CaAu3Sb2 in Immm by DFT (r2SCAN) => permittivity at 633 nm (ε1) -7.3, permittivity at 633 nm (ε2) 28
SbTe5 in P2/m, +1% biaxial strain in the (001) plane by DFT (r2SCAN) => lattice constant a 5.901 Å, lattice constant b 4.323 Å, lattice constant c 7.923 Å, density 6.259 g/cm³, mean distance to the nearest neighbour 2.982 Å, shortest distance from Sb to its first shell of neighbours 3.090 Å
Ta2Cu in I4/mmm by DFT (r2SCAN) => quadrupole coupling size (Cu) 24.7 MHz, highest NQR line (Cu) 12.3 MHz
Rb2TiSi3O9 in P63/m, (10-12) surface, ending in O (out of SiO) over O (out of RbO), O, Rb (out of RbO), O, Si, Si (out of SiO) and Rb by DFT (r2SCAN) => surface energy 0.9 J/m2